DFT results

monoclinic diindium trioxide [C2/m], P = 15 GPa by PBEsol → directionally averaged hole effective mass (harmonic mean) 1.161 mₑ
SrF2(110) (Fm-3m)/PrScO3(001) (Pnma) heterostructure by r2SCAN+rVV10 with HSE06 band edges (remark: 4f levels left out) → valence band offset of SrF2 with respect to PrScO3 -3.83 eV, conduction band offset of SrF2 with respect to PrScO3 -0.823 eV
amorphous Ge8Sb55S37 (at.%) by r2SCAN+rVV10 (remark: a learned potential made the glass) → isochoric specific heat capacity from harmonic phonons at 100 K 0.202 J/(g K), isochoric specific heat capacity from harmonic phonons at 150 K 0.240 J/(g K), isochoric specific heat capacity from harmonic phonons at 200 K 0.260 J/(g K), isochoric specific heat capacity from harmonic phonons at 250 K 0.271 J/(g K), isochoric specific heat capacity from harmonic phonons at 300 K 0.278 J/(g K), isochoric specific heat capacity from harmonic phonons at 400 K 0.285 J/(g K)
AlP(110) (F-43m)/CrSi2(10-10) (P6222) stack by r2SCAN+rVV10 → shortest interatomic distance across the interface 2.14 Å
Nb3Sn on α-Ga2O3(11-20) by r2SCAN → energy per unit interface area -2.06 J/m^2
P63/mmc Ti3Al(10-10) on Fm-3m SnTe(100) by r2SCAN+rVV10 → shortest interatomic distance across the interface 2.66 Å, interface dipole barrier -0.47 eV
orthorhombic Al1 Y1 [Cmcm] by r2SCAN → interband imaginary permittivity ε″ at 0.5 eV 35, interband imaginary permittivity ε″ at 0.75 eV 30, interband imaginary permittivity ε″ at 1 eV 22, interband imaginary permittivity ε″ at 1.25 eV 23, interband imaginary permittivity ε″ at 1.5 eV 20, interband imaginary permittivity ε″ at 2 eV 11
orthorhombic Mg1 Mo1 O4 Zn1 [Imma] by r2SCAN+U → magnetic moment 0.00 μB per atom
tetragonal Cu1 Mg1 Pt2 [P4/mmm] by r2SCAN → Cu quadrupolar coupling constant CQ (absolute value) 9.05 MHz, highest nuclear quadrupole resonance frequency of copper 4.52 MHz
Sc4ZrAl2 [R-3m] by r2SCAN → mean-field critical temperature 105 K, Curie–Weiss temperature 39 K, magnon energy bandwidth 233 meV
monoclinic Ag1 Ba3 Sr6 [P21/m] by r2SCAN → N_5d(EF) of Ba in states/(eV·Ba atom) 0.92, N_4d(EF) of Sr in states/(eV·Sr atom) 0.60, N_4d(EF) of Ag in states/(eV·Ag atom) 0.019
orthorhombic Ir1 P1 Sr2 [Amm2] by r2SCAN+rVV10 → electric field gradient Vzz at P -2.11 ×10²¹ V/m², P quadrupolar asymmetry parameter ηQ 0.47
tetragonal As1 Mn1 O6 Sr2 [I4/m], at 600 kelvin by r2SCAN+U → lattice thermal conductivity κL of an individual 100 nm crystallite along the a axis 2.8 W m⁻¹ K⁻¹, κL ∥ b (within one 100 nm grain) 2.8 W m⁻¹ K⁻¹, lattice contribution to the thermal conductivity along c within one grain of size 100 nm 1.9 W m⁻¹ K⁻¹
CaLaRh2N2 [P-4m2], (100) surface, ending in CaLaN over Rh2N by r2SCAN → work function φ 2.52 eV
YMgAl [P-62m] by r2SCAN with spin–orbit coupling (remark: The undoped crystal's own electrons and holes change the coefficient by 10 μV/K or more up to 10²¹ per cm³ at 300 K, up to 10²¹ at 600 K and up to 10²¹ at 900 K, and the second set's often at heavier doping and lower temperature too. Those values, of which some even have their sign reversed, hang on the overlap, and on giving electrons and holes the same relaxation time. r2SCAN can close a real gap. HSE06 gives these bands no gap) → σaa/τ at zero doping and T = 300 K 42 ×10¹⁸ per Ω m s, σaa/τ at zero doping and T = 600 K 46 ×10¹⁸ per Ω m s, σaa/τ at zero doping and T = 900 K 54 ×10¹⁸ per Ω m s, intrinsic c-axis conductivity normalised by the relaxation time τ at 300 K 110 ×10¹⁸ per Ω m s, intrinsic c-axis conductivity normalised by the relaxation time τ at 600 K 110 ×10¹⁸ per Ω m s, intrinsic c-axis conductivity normalised by the relaxation time τ at 900 K 110 ×10¹⁸ per Ω m s
rhombohedral F6 Sb1 Sc1 [R-3] by PBEsol → C33 34.49 GPa, C44 18.09 GPa, νH -0.053, polycrystalline longitudinal sound velocity 2.893 km s⁻¹, aggregate shear-wave velocity VS 2.097 km s⁻¹, elastic Debye temperature θD 256.4 K
orthorhombic Cs1 Cu1 Gd2 S1 Se3 [Cmcm] by r2SCAN+rVV10 → minimum Cu–S interatomic distance 2.35 Å, minimum Cu–Se interatomic distance 2.45 Å, minimum Gd–S interatomic distance 2.73 Å, minimum Gd–Se interatomic distance 2.84 Å, minimum Cs–S interatomic distance 3.37 Å
L12 Mn3Sb [Pm-3m], (110)-oriented surface by r2SCAN → work function φ 3.74 eV
monoclinic Au1 Cu1 S3 Se1 [P21/m] by r2SCAN → ion-clamped dielectric constant 12.4, ionic permittivity 0.88, refractive index n 3.52, optical birefringence 0.726, sub-gap reflectivity R 0.311, high-frequency polarizability α∞ 23.3 Å³ per formula unit
Tl2CdBr2F2 [I4/mmm] by HSE06 → computed energy gap 2.96 eV
tetragonal Cr1 Pd3 [I4/mmm] by r2SCAN → N_3d(EF) of Cr in states/(eV·Cr atom) 1.39, N_4d(EF) of Pd in states/(eV·Pd atom) 0.79
V3Co [Pm-3n], at 600 K by r2SCAN → third- to second-order force ratio F3/F2 in percent at classical thermal displacements 13, four-phonon scattering as a percentage of all scattering of heat-carrying phonons 19, percent of lattice heat conduction due to interband phonon tunneling 2
γ-YPS, native O interstitial by r2SCAN with HSE06 band edges → no. of unpaired electrons for defect charge +2 2, no. of unpaired electrons for defect charge +1 1, no. of unpaired electrons for defect charge 0 0.00, no. of unpaired electrons for defect charge -2 0.00
cubic Eu1 H6 Ir1 K1 [F-43m] by HSE06 → computed energy gap 2.39 eV